First-principles data

We ran r2SCAN on ScZr5N6 (space group C2/m) and found that its bulk modulus B is 256 GPa.
We ran r2SCAN+rVV10 on Na₂TlNp₃Se₆ (space group C2/m) and found that its mean atomic volume is 28.2 Å^3/atom.